formula & symmetry & method & result \\
\hline
Hf$_{4}$Rh$_{7}$Sn$_{6}$ & Im$\bar{3}$m, No. 229 & r2SCAN & unscreened plasma energy of free electrons 1.73 eV; lowest plasmon 16.41 eV; sunlight absorbed by an opaque piece 46 %; daylight through a 10 nm film 17 %; mean interband ε2 from 800 to 2500 nm 26 \\
La$_{2}$MgZn$_{4}$Al$_{3}$ & P$\bar{4}$m2, No. 115 & r2SCAN & unscreened plasma energy of free electrons 4.49 eV; least unscreened plasma energy over polarisations 3.75 eV; lowest plasmon 12.87 eV; plasmonic quality −ε1/ε2 at 633 nm 0.04; sunlight absorbed by an opaque piece 40 %; daylight through a 10 nm film 20 % \\
CuCoIrS$_{4}$ & Imma, No. 74 & r2SCAN & unscreened plasma energy of free electrons 1.80 eV; least unscreened plasma energy over polarisations 1.44 eV; lowest plasmon 22.10 eV; sunlight absorbed by an opaque piece 62 %; daylight through a 10 nm film 35 %; width of hyperbolic range 0.00 eV \\
La7GaBi2N2 & I4/mmm & r2SCAN+rVV10 & unscreened plasma energy of free electrons 2.93 eV; least unscreened plasma energy over polarisations 1.65 eV; lowest plasmon 11.17 eV; sunlight absorbed by an opaque piece 53 %; daylight through a 10 nm film 42 %; width of hyperbolic range 0.00 eV \\
CuSc$_{2}$SeS$_{3}$ & R$\bar{3}$m, No. 166 & r2SCAN & unscreened plasma energy of free electrons 2.61 eV; least unscreened plasma energy over polarisations 2.52 eV; lowest plasmon 1.33 eV; width of clear window above plasmon 0.04 eV; sunlight absorbed by an opaque piece 67 %; daylight through a 10 nm film 77 % \\
BaSc$_{2}$Bi$_{2}$O & P4/mmm, No. 123 & r2SCAN+rVV10 & unscreened plasma energy of free electrons 1.78 eV; least unscreened plasma energy over polarisations 1.40 eV; lowest plasmon 11.36 eV; sunlight absorbed by an opaque piece 63 %; daylight through a 10 nm film 38 %; width of hyperbolic range 0.00 eV \\
La$_{2}$IrAgIn & P2$_{1}$/m, No. 11 & r2SCAN & unscreened plasma energy of free electrons 2.60 eV; least unscreened plasma energy over polarisations 2.04 eV; lowest plasmon 12.20 eV; sunlight absorbed by an opaque piece 44 %; daylight through a 10 nm film 28 %; width of hyperbolic range 0.00 eV \\
Ti3W & P21/m & r2SCAN & unscreened plasma energy of free electrons 3.96 eV; least unscreened plasma energy over polarisations 3.02 eV; lowest plasmon 14.70 eV; sunlight absorbed by an opaque piece 40 %; daylight through a 10 nm film 23 %; width of hyperbolic range 0.00 eV \\
HfGeTe & P4/nmm, No. 129 & r2SCAN+rVV10 & unscreened plasma energy of free electrons 3.61 eV; least unscreened plasma energy over polarisations 1.27 eV; lowest plasmon 18.34 eV; sunlight absorbed by an opaque piece 56 %; daylight through a 10 nm film 39 %; width of hyperbolic range 0.38 eV \\
Rh$_{3}$In$_{2}$Sn & P$\bar{3}$m1, No. 164 & r2SCAN & unscreened plasma energy of free electrons 5.38 eV; lowest plasmon 12.45 eV; sunlight absorbed by an opaque piece 46 %; daylight through a 10 nm film 31 %; width of hyperbolic range 0.00 eV; mean interband ε2 from 800 to 2500 nm 16 \\
NiRu2PtAl4 & R-3m & r2SCAN & unscreened plasma energy of free electrons 4.46 eV; least unscreened plasma energy over polarisations 4.25 eV; lowest plasmon 20.73 eV; sunlight absorbed by an opaque piece 47 %; daylight through a 10 nm film 30 %; width of hyperbolic range 0.00 eV \\
NbPdB & Cmcm, No. 63 & r2SCAN & unscreened plasma energy of free electrons 4.57 eV; least unscreened plasma energy over polarisations 2.93 eV; lowest plasmon 18.21 eV; sunlight absorbed by an opaque piece 42 %; daylight through a 10 nm film 17 %; width of hyperbolic range 0.00 eV \\
Sc$_{2}$MgMnC & P4/mmm, No. 123 & r2SCAN & unscreened plasma energy of free electrons 2.59 eV; least unscreened plasma energy over polarisations 2.51 eV; lowest plasmon 13.78 eV; sunlight absorbed by an opaque piece 51 %; daylight through a 10 nm film 30 %; width of hyperbolic range 0.00 eV \\
Y$_{4}$Mg$_{2}$C & Cmmm, No. 65 & r2SCAN & unscreened plasma energy of free electrons 1.15 eV; least unscreened plasma energy over polarisations 1.03 eV; lowest plasmon 12.35 eV; sunlight absorbed by an opaque piece 48 %; daylight through a 10 nm film 32 %; width of hyperbolic range 0.00 eV \\
CaZr3Rh4 & R-3m & r2SCAN & unscreened plasma energy of free electrons 4.48 eV; least unscreened plasma energy over polarisations 4.04 eV; lowest plasmon 11.44 eV; plasmonic quality −ε1/ε2 at 633 nm 0.00; sunlight absorbed by an opaque piece 45 %; daylight through a 10 nm film 33 % \\
Pd$_{2}$AuIn$_{2}$ & Cmc2$_{1}$, No. 36 & r2SCAN & unscreened plasma energy of free electrons 5.65 eV; least unscreened plasma energy over polarisations 4.69 eV; lowest plasmon 11.00 eV; plasmonic quality −ε1/ε2 at 633 nm 0.53; sunlight absorbed by an opaque piece 32 %; daylight through a 10 nm film 31 % \\
Pd$_{6}$Ag$_{2}$S & Fm$\bar{3}$m, No. 225 & r2SCAN & unscreened plasma energy of free electrons 2.24 eV; sunlight absorbed by an opaque piece 45 %; daylight through a 10 nm film 35 %; mean interband ε2 from 800 to 2500 nm 47 \\
LaRh$_{6}$GeSb$_{3}$ & P$\bar{6}$m2, No. 187 & r2SCAN & unscreened plasma energy of free electrons 3.23 eV; least unscreened plasma energy over polarisations 3.10 eV; lowest plasmon 17.02 eV; sunlight absorbed by an opaque piece 48 %; daylight through a 10 nm film 19 %; width of hyperbolic range 0.00 eV \\
Ba2IrPdZn6 & Fm-3m & r2SCAN & unscreened plasma energy of free electrons 3.62 eV; lowest plasmon 10.68 eV; sunlight absorbed by an opaque piece 59 %; daylight through a 10 nm film 40 %; mean interband ε2 from 800 to 2500 nm 9.2 \\
HoB$_{4}$ & P4/mbm, No. 127 & r2SCAN & unscreened plasma energy of free electrons 3.43 eV; least unscreened plasma energy over polarisations 2.93 eV; lowest plasmon 2.34 eV; width of clear window above plasmon 0.00 eV; sunlight absorbed by an opaque piece 50 %; daylight through a 10 nm film 51 % \\
Sr$_{2}$Ni$_{2}$Zn & C2/c, No. 15 & r2SCAN & unscreened plasma energy of free electrons 3.10 eV; least unscreened plasma energy over polarisations 2.77 eV; lowest plasmon 5.97 eV; plasmonic quality −ε1/ε2 at 633 nm 0.41; sunlight absorbed by an opaque piece 42 %; daylight through a 10 nm film 37 % \\
LiCa$_{2}$Pt$_{4}$Ge$_{3}$ & P$\bar{4}$m2, No. 115 & r2SCAN & unscreened plasma energy of free electrons 4.15 eV; least unscreened plasma energy over polarisations 3.54 eV; lowest plasmon 14.91 eV; plasmonic quality −ε1/ε2 at 633 nm 0.58; sunlight absorbed by an opaque piece 41 %; daylight through a 10 nm film 41 % \\
Ca$_{3}$Ga$_{5}$ & Cmcm, No. 63 & r2SCAN & unscreened plasma energy of free electrons 2.92 eV; least unscreened plasma energy over polarisations 2.06 eV; lowest plasmon 12.97 eV; sunlight absorbed by an opaque piece 44 %; daylight through a 10 nm film 18 %; width of hyperbolic range 0.00 eV \\
SrIn$_{5}$ & P6/mmm, No. 191 & r2SCAN & unscreened plasma energy of free electrons 5.74 eV; least unscreened plasma energy over polarisations 4.27 eV; lowest plasmon 10.94 eV; plasmonic quality −ε1/ε2 at 633 nm 1.4; sunlight absorbed by an opaque piece 20 %; daylight through a 10 nm film 19 % \\
CaPtZn3 & Cmcm & r2SCAN & unscreened plasma energy of free electrons 4.99 eV; least unscreened plasma energy over polarisations 4.36 eV; lowest plasmon 10.72 eV; plasmonic quality −ε1/ε2 at 633 nm 1.2; sunlight absorbed by an opaque piece 25 %; daylight through a 10 nm film 30 % \\
MnCo2NiN & P4/mmm & r2SCAN & unscreened plasma energy of free electrons 3.44 eV; least unscreened plasma energy over polarisations 3.11 eV; lowest plasmon 13.04 eV; sunlight absorbed by an opaque piece 45 %; daylight through a 10 nm film 21 %; width of hyperbolic range 0.00 eV \\
YPdGa$_{3}$ & Pnma, No. 62 & r2SCAN & unscreened plasma energy of free electrons 3.87 eV; least unscreened plasma energy over polarisations 2.68 eV; lowest plasmon 14.32 eV; sunlight absorbed by an opaque piece 41 %; daylight through a 10 nm film 22 %; width of hyperbolic range 0.00 eV \\
Ca$_{5}$AgIn$_{4}$ & P4/mmm, No. 123 & r2SCAN & unscreened plasma energy of free electrons 5.71 eV; least unscreened plasma energy over polarisations 5.14 eV; lowest plasmon 10.57 eV; plasmonic quality −ε1/ε2 at 633 nm 0.91; sunlight absorbed by an opaque piece 31 %; daylight through a 10 nm film 42 % \\
SrCa$_{4}$Ir & Immm, No. 71 & r2SCAN & unscreened plasma energy of free electrons 3.00 eV; least unscreened plasma energy over polarisations 2.47 eV; lowest plasmon 8.49 eV; plasmonic quality −ε1/ε2 at 633 nm 0.82; sunlight absorbed by an opaque piece 38 %; daylight through a 10 nm film 56 % \\
CaLaAg$_{3}$ & Cmcm, No. 63 & r2SCAN & unscreened plasma energy of free electrons 3.71 eV; least unscreened plasma energy over polarisations 3.42 eV; lowest plasmon 10.05 eV; plasmonic quality −ε1/ε2 at 633 nm 1.1; sunlight absorbed by an opaque piece 30 %; daylight through a 10 nm film 44 % \\
beta-Mn-type Mo$_{3}$Re$_{2}$C & - & r2SCAN & unscreened plasma energy of free electrons 2.28 eV; plasmonic quality −ε1/ε2 at 633 nm 0.03; sunlight absorbed by an opaque piece 35 %; daylight through a 10 nm film 14 %; mean interband ε2 from 800 to 2500 nm 71 \\
Sr$_{2}$MgAg$_{6}$ & P$\bar{3}$m1, No. 164 & r2SCAN & unscreened plasma energy of free electrons 4.68 eV; lowest plasmon 8.04 eV; plasmonic quality −ε1/ε2 at 633 nm 1.8; sunlight absorbed by an opaque piece 21 %; daylight through a 10 nm film 42 %; width of hyperbolic range 0.00 eV \\